Computed values

According to r2SCAN, Mg2GaAl (space group P4/mmm) has a hull distance of 59 meV atom⁻¹, a cohesive energy of the solid of 2.52 eV/atom, a D(E_F) of 0.35 per eV per atom, a Sommerfeld constant without mass enhancement of 3.28 mJ/(mol K²) and a ρ_calc of 3.25 g cm⁻³.
According to r2SCAN, Sc4Ag3Al (space group R-3m) has a hull distance of 3 meV atom⁻¹, a cohesive energy of the solid of 3.86 eV/atom, a D(E_F) of 0.71 per eV per atom, a Sommerfeld constant without mass enhancement of 13.36 mJ/(mol K²) and a ρ_calc of 5.54 g cm⁻³.
According to r2SCAN, LiAcAgGe2 (space group I-4m2) has a hull distance of 0.0 meV atom⁻¹, a cohesive energy of the solid of 3.75 eV/atom, a D(E_F) of 0.26 per eV per atom, a Sommerfeld constant without mass enhancement of 3.10 mJ/(mol K²), a ρ_calc of 7.49 g cm⁻³ and a formation enthalpy with spin-orbit coupling of -0.607 eV/atom.
According to r2SCAN, Sc2Ir3Si5 (space group Ibam) has a hull distance of 20 meV atom⁻¹, a cohesive energy of the solid of 6.21 eV/atom, a D(E_F) of 0.34 per eV per atom, a Sommerfeld constant without mass enhancement of 8.0 mJ/(mol K²), a ρ_calc of 8.52 g cm⁻³ and a formation enthalpy with spin-orbit coupling of -0.921 eV/atom.
At the r2SCAN level, CaAu2In2 (space group P21/m) shows a hull distance of 38 meV atom⁻¹, a cohesive energy of the solid of 3.31 eV/atom, a D(E_F) of 0.29 per eV per atom, a Sommerfeld constant without mass enhancement of 3.45 mJ/(mol K²), a ρ_calc of 9.38 g cm⁻³ and a formation enthalpy with spin-orbit coupling of -0.574 eV/atom.
According to r2SCAN, MoRhP (space group Pnma) has a hull distance of 16 meV atom⁻¹, a cohesive energy of the solid of 5.46 eV/atom, a D(E_F) of 0.34 per eV per atom, a Sommerfeld constant without mass enhancement of 2.37 mJ/(mol K²) and a ρ_calc of 9.39 g cm⁻³.
At the r2SCAN level, LaTiSn3 (space group P63/mmc) shows a hull distance of 0.0 meV atom⁻¹, a cohesive energy of the solid of 4.27 eV/atom, a D(E_F) of 0.29 per eV per atom, a Sommerfeld constant without mass enhancement of 3.40 mJ/(mol K²), a ρ_calc of 7.04 g cm⁻³ and a formation enthalpy with spin-orbit coupling of -0.597 eV/atom.
According to r2SCAN, La4CoSnSb (space group Cmcm) has a hull distance of 28 meV atom⁻¹, a cohesive energy of the solid of 4.52 eV/atom, a D(E_F) of 0.46 per eV per atom, a Sommerfeld constant without mass enhancement of 7.70 mJ/(mol K²), a ρ_calc of 6.43 g cm⁻³ and a formation enthalpy with spin-orbit coupling of -0.768 eV/atom.
According to r2SCAN+rVV10, Y2IrTe (space group R-3m) has a hull distance of 102 meV atom⁻¹, a cohesive energy of the solid of 5.85 eV/atom, a D(E_F) of 0.62 per eV per atom, a Sommerfeld constant without mass enhancement of 5.84 mJ/(mol K²), a ρ_calc of 7.89 g cm⁻³ and a formation enthalpy with spin-orbit coupling of -1.118 eV/atom.
At the r2SCAN level, MnCo2Pt8 (space group C2/m) shows a hull distance of 41 meV atom⁻¹, a cohesive energy of the solid of 5.52 eV/atom, a D(E_F) of 0.70 per eV per atom, a Sommerfeld constant without mass enhancement of 18.3 mJ/(mol K²), a ρ_calc of 17.91 g cm⁻³ and a formation enthalpy with spin-orbit coupling of -0.216 eV/atom.
According to r2SCAN, Sc3BiP2 (space group P63/mmc) has a hull distance of 6 meV atom⁻¹, a cohesive energy of the solid of 4.93 eV/atom, a D(E_F) of 0.38 per eV per atom, a Sommerfeld constant without mass enhancement of 5.34 mJ/(mol K²), a ρ_calc of 5.30 g cm⁻³ and a formation enthalpy with spin-orbit coupling of -1.403 eV/atom.
According to r2SCAN, KCoRuP2 (space group I-4m2) has a hull distance of 0.0 meV atom⁻¹, a cohesive energy of the solid of 4.40 eV/atom, a D(E_F) of 0.32 per eV per atom, a Sommerfeld constant without mass enhancement of 3.80 mJ/(mol K²) and a ρ_calc of 4.56 g cm⁻³.
According to r2SCAN+rVV10, InTe2 (space group Cmcm) has a hull distance of 67 meV atom⁻¹, a cohesive energy of the solid of 2.84 eV/atom, a D(E_F) of 0.25 per eV per atom, a Sommerfeld constant without mass enhancement of 1.80 mJ/(mol K²), a ρ_calc of 6.65 g cm⁻³ and a formation enthalpy with spin-orbit coupling of -0.288 eV/atom.
According to r2SCAN, Y2MnNiGe4 (space group Amm2) has a hull distance of 95 meV atom⁻¹, a cohesive energy of the solid of 4.55 eV/atom, a D(E_F) of 0.50 per eV per atom, a Sommerfeld constant without mass enhancement of 9.36 mJ/(mol K²) and a ρ_calc of 6.51 g cm⁻³.
According to r2SCAN, Sc2Zr3Zn2 (space group R3m) has a hull distance of 62 meV atom⁻¹, a cohesive energy of the solid of 4.18 eV/atom, a D(E_F) of 0.30 per eV per atom, a Sommerfeld constant without mass enhancement of 4.97 mJ/(mol K²) and a ρ_calc of 5.66 g cm⁻³.
According to r2SCAN+U, Fe3(O2)4(PO4)2 (space group C2/m) has a hull distance of 171 meV atom⁻¹, a D(E_F) of 0.09 per eV per atom, a Sommerfeld constant without mass enhancement of 4.4 mJ/(mol K²) and a ρ_calc of 3.22 g cm⁻³.